Calculated properties

r2SCAN+rVV10 run on KC5F3 in P-3 finished: conventional cell volume (Z = 6) = 562.1 Å³
HSE06 run on SnGe (tin germanide) in P3m1 finished: unit cell volume = 174.0 Å³, number of formula units Z = 3
PBEsol run on SmMn2AlAs (samarium manganese aluminum arsenide) in I4mm finished: volume of the conventional unit cell = 169.4 Å³, number of atoms in the cell = 10
r2SCAN run on Ti7TaC8 (titanium tantalum carbide) in Fm-3m finished: volume of the conventional unit cell (64 atoms) = 656.6 Å³